Computed values

formula, symmetry, case, theory, remark, result
B4C, Cm, "B vacancy, site 2a at 0.69 0 0.81, in the growth that favours it most", r2SCAN with HSE06 band edges, further charges may be stable, defect formation energy at mid-gap 0.97 eV
Dy2AsS, #59, -, r2SCAN+rVV10, -, volume per atom 22.4 Å³/atom